Calculated properties

Crystal & Symmetry & Functional & Remark & Result \\
\hline
α-CdSO₄ & - & DFT (PBEsol) & - & cell volume (Z = 2) 147.5 Å³ \\
AgSeO4 & P-1 & HSE06 hybrid DFT & doubtful: it relaxed to a cell whose proportions differ from the given one's by over 8% & volume of the unit cell 202.1 Å³; number of atoms in the cell 12 \\
In2CS & R3m & DFT (PBE) & - & volume of the unit cell (hexagonal axes) 258.6 Å³; number of atoms in the cell 12 \\
Sc$_3$Ru$_3$SiAs$_2$ & P$\bar{6}$2m, #189 & r2SCAN meta-GGA & - & volume of the unit cell 142.5 Å³; number of atoms in the cell 9; volume per atom 15.83 Å³ \\
ordered Hf$_{0.25}$Zr$_{0.25}$Ti$_{0.5}$O$_2$ & Pm, #6 & MACE-MPA-0+D3(BJ) (machine-learned potential) & - & unit cell volume (12 atoms) 230.4 Å³ \\
LaTl$_5$S$_4$ & C2/m, #12 & HSE06 hybrid DFT & - & cell volume V (20 atoms) 643.8 Å³ \\
ordered Mg$_{0.5}$Cd$_{0.5}$Se & I$\bar{4}$2d, #122 & DFT-LDA & - & unit cell volume (16 atoms) 418.0 Å³ \\
RaSrCaFeO$_6$ & F$\bar{4}$3m, #216 & r2SCAN meta-GGA & - & volume of the conventional unit cell (Z = 4) 551.8 Å³; volume per atom 13.79 Å³ \\
TaNb$_4$S$_4$ & I4/m, #87 & r2SCAN meta-GGA & - & volume of the unit cell (Z = 2) 310.9 Å³ \\
ErScNi & I4$_1$/amd, #141 & r2SCAN meta-GGA & - & unit cell volume 955.2 Å³; number of formula units Z 16 \\
SrPbBi$_4$O$_8$ & Cm, #8 & r2SCAN+D3(BJ) & - & volume of the conventional unit cell 497.1 Å³; number of formula units Z 2 \\
Ni$_6$Sn$_4$InBi & Amm2, #38 & DFT (PBEsol) & - & unit-cell volume 410.2 Å³; number of atoms in the cell 24 \\
ZrSi$_7$C$_3$Ge$_5$ & R3m, #160 & DFT (PBEsol) & - & unit cell volume (hexagonal axes, 48 atoms) 841.4 Å³ \\
Mn$_2$PdS$_4$ & Fd$\bar{3}$m, #227 & r2SCAN meta-GGA & - & cell volume (Z = 8) 994.0 Å³; volume per atom 17.75 Å³ \\
ordered LiBa$_{0.5}$Sr$_{0.25}$Ca$_{0.25}$Bi & C2/m, #12 & PET-OMat-S (machine-learned potential) & - & unit cell volume 739.4 Å³; number of atoms in the cell 24; volume per atom 30.81 Å³ \\
ScCo$_2$ & Fd$\bar{3}$m, #227 & vdW-DF2 & - & unit cell volume 346.1 Å³; number of atoms in the cell 24 \\